1. LiZn2F5 [Cmcm]: r²SCAN Vzz(Li) 0.062 ×10²¹ V/m², (Vxx − Vyy)/Vzz at the Li site 0.45, Li quadrupolar coupling constant CQ (absolute value) 0.059 MHz, highest zero-field quadrupole resonance frequency of the Li nuclei 0.031 MHz, Vzz(Zn) -1.53 ×10²¹ V/m², (Vxx − Vyy)/Vzz at the Zn site 0.59
2. C2H14CuF8N2O4V2 [P-1]: r2SCAN+U+rVV10 dE_g/dP 22.4 meV/GPa, calculated hydrostatic deformation potential of the gap (dE_g/dlnV) -0.83 eV, calculated dE_g^dir/d ln V -0.87 eV, d ln μ/d ln V of the magnetic moment μ 0.05, bulk modulus B 37.1 GPa
3. Nb5B2Sb [I4/mcm]: r²SCAN volume-normalized absorption cross section of a small nanosphere in water (400–700 nm) 13 μm²/μm³, volume-normalized absorption cross section of a small nanosphere in water (700–1350 nm) 4.5 μm²/μm³
4. Rb3Lu(PO4)2 [P-3m1]: r²SCAN formation enthalpy -2.8 eV per atom
5. MgBeGe2P4 [I-4], -1% biaxial strain in the (110) plane: PET-OMAD-S (machine-learned potential) lowest zone-centre optic mode frequency (negative when imaginary) 106.1 cm-1
6. RuIr5 [P4/mmm]: r²SCAN shortest Ru–Ir bond length 2.69 Å, smallest iridium–iridium separation d_min 2.71 Å
7. Ba2YbReO6 [Fm-3m], V_O[0], 40-atom simulation cell: HSE DOS within ~0.4 eV of EF 0.428 states/eV per atom
8. BaSbO2Cl [Cmcm], Cl_O: r2SCAN with HSE06 band edges zero-phonon energy for hole capture at a centre of charge 0 2.99 eV, reorganization energy for hole capture by the q = 0 defect 1.71 eV, average phonon energy for hole capture in charge state 0 34 meV, classical barrier height Eb for nonradiative h⁺ capture at q = 0 0.24 eV, vertical emission energy for radiative hole capture by the 0 state 1.28 eV, PL FWHM (300 K, hole capture, initial charge 0) 0.75 eV
9. MnCoAs2 [P-3m1]: r²SCAN unscreened plasma frequency 4.85 eV, rms band velocity at the Fermi level 6.67 ×10⁵ m/s, ρ·λ 14.6 ×10⁻¹⁶ Ω m², lowest plasma frequency ωp 4.29 eV, largest intraband plasma frequency 5.11 eV, ρ × λ (best axis) 13.2 ×10⁻¹⁶ Ω m²
10. hexagonal MoSe2(0001) with a benitoite-type BaTiSi3O9(0001) overlayer: r2SCAN+rVV10 interfacial work of separation 0.337 J/m2, shortest interfacial contact distance 3.10 Å, potential step due to the interface dipole 0.339 eV
11. Sr2YSbO6 [P2_1/c]: r2SCAN shifted to the HSE06 gap direct optical absorption onset E_onset at 1 μm⁻¹ 6.18 eV, calculated absorption onset energy minus bandgap 0.40 eV, direct optical absorption onset E_onset at 10 μm⁻¹ 6.55 eV, direct-transition absorption coefficient α(589 nm) 0.00 per μm, ideal solar cell efficiency for a 0.5 μm thick absorber with direct absorption only 0.0 %
12. ScPdPtAg [Pmmm]: r²SCAN number of 4d electrons per silver atom in filled states 9.7, mean energy of the filled silver 4d states measured from the Fermi level -5.68 eV
13. AuSbF6 [P-1]: r²SCAN hole mass 4° off the c-axis 3.2 m0, hole effective mass along a direction 19° from [1−10] 12 m0, hole effective mass along a direction 19° from [11−1] 22 m0
14. CaSnTeO6 [P-31c]: r²SCAN electron effective mass in the ab plane 0.40 m0, effective electron mass in the c direction 0.56 m0
15. NaTaOCl4 [C2], (100) in-plane biaxial strain of -2.4%, no out-of-plane cell relaxation: MACE-MPA-0+D3(BJ) (machine-learned potential) (remark: without LO-TO splitting) highest Γ-point phonon frequency 646 cm-1
16. Ca2YPaSb4 [P2/m]: r2SCAN+rVV10 E above hull 7 meV/atom, atomization energy per atom 4.46 eV per atom, density 5.97 g/cc, formation energy E_f calculated with spin–orbit coupling (SOC) -1.125 eV per atom